Simulation summary

formula	system	functional	remark	result	observed
cubic Mg2Ge(111) with a face-centered cubic Al(110) overlayer	-	r2SCAN+rVV10 with HSE06 band edges	this method failed a lab check: a barrier's change between two metals on one substrate	electron barrier 0.0253 eV; hole barrier 0.396 eV	-
Sc3Si5/BeTe(110) stack	-	r2SCAN with HSE06 band edges	this method failed a lab check: a barrier's change between two contacts on one III–V crystal; this method failed a lab check: a barrier's change between two nitrides or other such compounds on Si or Ge	electron barrier 1.30 eV; hole barrier 1.10 eV	-
a-Si0.8Ta0.2O2.1/GaSb gate stack	-	r2SCAN with hybrid band edges	a learned potential made the glass; this method failed its lab check	electron barrier 2.719 eV; hole barrier 5.01 eV	-
a-La0.9Ca0.1O1.45/GaN gate stack	-	r2SCAN with hybrid band edges	a learned potential made the glass; this method failed a lab check: barrier for electrons	electron barrier 1.456 eV	-
trigonal La2O2S(01-11) with a face-centered cubic Pt(111) overlayer	-	r2SCAN+rVV10 with HSE06 band edges	this method failed a lab check: a barrier's change between two metals on one substrate	electron barrier 2.22 eV; hole barrier 1.86 eV	-
Rh/ZnSe(001) stack	-	r2SCAN with HSE06 band edges	this method failed a lab check: a barrier's change between two contacts on one III–V crystal; this method failed a lab check: a barrier's change between two nitrides or other such compounds on Si or Ge	electron barrier 1.70 eV; hole barrier 0.59 eV	-
Ge substituting for Ga at the Au(001)/β-Ga2O3(100) interface	2.83×10¹⁴ atoms/cm²	DFT (r2SCAN)	a lone dopant may differ; an idealized interface; this method failed its lab check on Si and Ge	electron barrier 0.31 eV; hole barrier 2.72 eV	-
CrB/CdZnTe2(110) stack	-	r2SCAN with HSE06 band edges	this method failed its lab check	electron barrier 0.46 eV; hole barrier 1.02 eV	-
cubic AlP(110) with a CrSi2-type NbGe2(10-10) overlayer	-	r2SCAN+rVV10 with HSE06 band edges	this method failed a lab check: a barrier's change between two metals on one substrate	electron barrier 0.759 eV; hole barrier 1.51 eV	-
tetragonal TlInTe2(211) with a hexagonal NiSb(0001) overlayer	-	r2SCAN+rVV10 with HSE06 band edges	this method failed a lab check: a barrier's change between two metals on one substrate	electron barrier 0.20 eV; hole barrier 0.71 eV	-
single-layer PtS2 on a NbS2 electrode	-	r2SCAN+rVV10 with HSE06 band edges	this method failed a lab check: a barrier's change between two contacts, against spectra	electron barrier 1.749 eV; hole barrier 0.901 eV	-
Cu(111) bonded to 4H-structured SiC(11−20)	-	r2SCAN+rVV10 with HSE06 band edges	-	electron barrier 1.59 eV	Cu on SiC (6H): Schottky barrier for electrons = 1.26 eV ((0001) face, laterally homogeneous, image-force corrected, I/V)
Fm-3m Al(110) on Fm-3m K2SnCl6(110)	-	r2SCAN+rVV10 with HSE06 band edges	this method failed a lab check: a barrier's change between two metals on one substrate	electron barrier 0.00883 eV; hole barrier 3.69 eV	-
cubic GaSb(110) with a rhombohedral Ni3Se2(10-11) overlayer	-	r2SCAN+rVV10 with HSE06 band edges	this method failed a lab check: a barrier's change between two metals on one substrate	electron barrier 0.50 eV; hole barrier 0.12 eV	-
Imm2 Cu2GeTe3(010) on R-3m AgScO2(01-12)	-	r2SCAN+rVV10 with HSE06 band edges	this method failed a lab check: a barrier's change between two metals on one substrate	electron barrier 1.64 eV; hole barrier 1.88 eV	-
Al3Sc(111) bonded to V2O5(001)	-	r2SCAN+rVV10 with HSE06 band edges	the interface didn't stay intact	electron barrier 0.32 eV	-
ZrCr2/Si(110) stack	-	r2SCAN with HSE06 band edges	this method failed its lab check	electron barrier 0.41 eV; hole barrier 0.71 eV	-
monoclinic YTaO4(001) with a TiAl3-type NbGa3(112) overlayer	-	r2SCAN+rVV10 with HSE06 band edges	this method failed a lab check: a barrier's change between two metals on one substrate	electron barrier 1.51 eV; hole barrier 4.13 eV	-
Dy on GaSb(001)	-	r2SCAN with HSE06 band edges	this method failed a lab check: a barrier's change between two contacts on one III–V crystal; this method failed a lab check: a barrier's change between two nitrides or other such compounds on Si or Ge; 4f levels left out	electron barrier -0.05 eV; hole barrier 0.59 eV	-
Fm-3m TiN(100) on P-4m2 HgCdTe2(001) [zincblende (100)]	-	r2SCAN+rVV10 with HSE06 band edges	this method failed a lab check: a barrier's change between two metals on one substrate	electron barrier -0.44 eV; hole barrier 0.87 eV	-
Cu3Au(111) bonded to tetragonal zirconia-structured ZrO2(101)	-	r2SCAN+rVV10 with HSE06 band edges	-	electron barrier 1.81 eV	-
YTe/AlSb(001) stack	-	r2SCAN with HSE06 band edges	this method failed its lab check	electron barrier 0.94 eV; hole barrier 0.63 eV	-
Ni3Si/GaAs(110) stack	-	r2SCAN with HSE06 band edges	this method failed its lab check	electron barrier 0.55 eV; hole barrier 0.67 eV	-
hexagonal MoS2(0001) with a hexagonal WC(10-11) overlayer	-	r2SCAN+rVV10 with HSE06 band edges	this method failed a lab check: a barrier's change between two metals on one substrate	electron barrier 0.56 eV; hole barrier 0.89 eV	-